DFT results

Calculations on C3H12GaN (R3m) with rVV10 yield a cell volume V (hexagonal axes) of 467.9 Å³ and a number of formula units Z of 3.
Calculations on MgZn2SeTeS (#8) with DFT (PBEsol) yield a cell volume V of 582.0 Å³ and a number of atoms in the cell of 24.
Calculations on CaGd$_2$Cu$_{13}$Tl$_2$ (R$\bar{3}$m) with PBE+U yield a cell volume V (hexagonal axes) of 879.7 Å³ and a number of atoms in the cell of 54.
With DFT (PBEsol), we obtain for Zr$_2$CSb (P6$_3$/mmc) a cell volume V (Z = 2) of 139.9 Å³.
With r2SCAN+D3(BJ), we obtain for ZrSn$_2$Se$_3$S$_3$ (R3) a cell volume V (hexagonal axes) of 672.3 Å³ and a number of atoms in the cell of 27.
With DFT (r2SCAN), we obtain for YbYO$_4$ (Cm) a cell volume V (12 atoms) of 149.3 Å³.
Calculations on Ti$_3$NbAl$_8$ (Cm) with DFT (r2SCAN) yield a cell volume V of 378.5 Å³ and a number of atoms in the cell of 24.
With Stillinger-Weber (force field), we obtain for Zn5SSe2Te2 (R3m) a cell volume V (hexagonal axes) of 737.4 Å³, a number of atoms in the cell of 30 and a volume per atom of 24.58 Å³.
Calculations on SnWO$_4$ (C2/c) with DFT (r2SCAN) yield a cell volume V of 356.9 Å³, a number of atoms in the cell of 24 and a volume per atom of 14.87 Å³.
With DFT (r2SCAN), we obtain for Ba$_4$Al$_5$ (P$\bar{3}$m1) a cell volume V of 287.0 Å³ and a number of atoms in the cell of 9.
With DFT (r2SCAN), we obtain for Ta$_3$Ir$_2$PdGaAlIn (Pm) a cell volume V of 145.7 Å³, a number of atoms in the cell of 9 and a volume per atom of 16.18 Å³.
With MACE-MPA-0+D3(BJ) (machine-learned potential), we obtain for CdIn$_2$SiO$_6$ (R3) a cell volume V (hexagonal axes, 30 atoms) of 347.9 Å³.
With DFT (r2SCAN), we obtain for MoAl4 (Im-3m) a cell volume V of 203.0 Å³ and a number of formula units Z of 2.
With DFT (PBE), we obtain for PtNi$_2$Sn (Fm$\bar{3}$m) a cell volume V of 228.7 Å³ and a number of formula units Z of 4.
With r2SCAN+rVV10, we obtain for PtAgCu2Al6 (P3m1) a cell volume V (10 atoms) of 156.2 Å³.
With DFT (r2SCAN), we obtain for Ta$_3$WB$_4$ (P$\bar{1}$) a cell volume V of 176.1 Å³ and a number of formula units Z of 2.
Calculations on Li3SmBi2 (P-3m1) with DFT (r2SCAN) yield a cell volume V (6 atoms) of 143.7 Å³.
With r2SCAN+D3(BJ), we obtain for NbRh$_2$Cu (Fm$\bar{3}$m) a cell volume V of 224.0 Å³, a number of formula units Z of 4 and a volume per atom of 14.00 Å³.
With DFT (PBE), we obtain for AlPO$_4$ (P6$_3$mc) a cell volume V of 216.3 Å³, a number of formula units Z of 2 and a volume per atom of 18.02 Å³.
With DFT (r2SCAN), we obtain for Mg2Zr2Zn (I4/mmm) a cell volume V of 205.8 Å³ and a number of formula units Z of 2.
Calculations on Ac4N2O3 (C2/m) with MACE-MPA-0 (machine-learned potential) yield a cell volume V (18 atoms) of 396.5 Å³ and a volume per atom of 22.03 Å³.
Calculations on wolframite-type MgWO$_4$ (P2/c) with DFT (r2SCAN) yield a cell volume V of 131.2 Å³ and a number of formula units Z of 2.
Calculations on PbPtTe (P2$_1$3) with DFT (r2SCAN) yield a cell volume V of 297.0 Å³ and a number of atoms in the cell of 12.
With DFT (r2SCAN), we obtain for Mn2FeSn3 (Cmmm) a cell volume V (Z = 2) of 232.1 Å³.